First-principles data

With a dielectric-dependent hybrid + SOC, we obtain for the sodium antimonate–NaTaxNb1−xO3 (x = 0.5) heterointerface on NaTa0.5Nb0.5O3(001) a valence band offset (first layer relative to the second layer) of -0.528 eV, a calculated band gap of the first layer of 3.488 eV and a calculated band gap of the second layer of 3.959 eV.

With a dielectric-dependent hybrid + SOC, we obtain for LaInO3/SrZrO3 on PrScO3(001) a valence band offset (first layer relative to the second layer) of 0.709 eV, a calculated band gap of the first layer of 4.899 eV and a calculated band gap of the second layer of 5.876 eV.

With HSE06 + SOC, we obtain for the AlxGa1−xAs (x = 0.875)–germanium heterointerface on Ge(110) a valence band offset (first layer relative to the second layer) of -1.17 eV, a calculated band gap of the first layer of 1.96 eV and a calculated band gap of the second layer of 0.716 eV.

With HSE06 + SOC, we obtain for the InxAl1−xP (x = 0.4375)–gallium arsenide heterointerface on GaAs(001) a valence band offset (first layer relative to the second layer) of -0.803 eV, a calculated band gap of the first layer of 2.18 eV and a calculated band gap of the second layer of 1.30 eV.